{"formula": "InGaO3(11-20) covered by MgGeAs2(001)", "xc": "r2SCAN+rVV10", "ideal work of separation (W_sep) [J/m²]": 1.72, "shortest nearest-neighbour distance across the interface [Å]": 1.92}
{"formula": "Bi4Al7CrO18", "sg": "P2", "xc": "r2SCAN+U", "m_e* [m0]": 0.61}